We ran DFT-r2SCAN on Nb3Se2 (space group I4/mmm) and found that its ħω_ph at 50% of cumulative ρ(77 K) is 16 meV.
We ran PBEsol + SOC on La5AsTe4 (space group I4/mmm) and found that its ħω_ph at 50% of cumulative ρ(77 K) is 10 meV.